Crystal, Symmetry, Theory, T_vis of a 10 nm film [%], Width of the photon-energy range with hyperbolic dispersion [eV], Average interband contribution to Im(ε) in the 800–2500 nm range
La3N2Se, P-3m1, r²SCAN, 82, 0.54, 7.4
YCa4Se5, I4/mmm, r²SCAN+rVV10, 93, 0.43, 4.1
AlAg6F8, P-3m1, r²SCAN, 94, 0.34, 1.3
Y5Se6, C2/m, r²SCAN+rVV10, 89, 0.00, 7.7
CsPbC2O6, C2/c, r²SCAN, 82, 0.45, 1.7
PaHg2F6, P-31m, r²SCAN, 96, 1.33, 0.00
AgSr, Pnma, r²SCAN, 45, 0.00, 33
BaSr3Au3, Cmcm, r²SCAN, 51, 0.00, 28
Sr2MgAg7, P-4m2, r²SCAN, 44, 0.00, 35
ScTi2N3, Immm, r²SCAN, 81, 0.00, 14
CuS2 (copper disulphide), Pnnm, r²SCAN, 85, 0.00, 9.0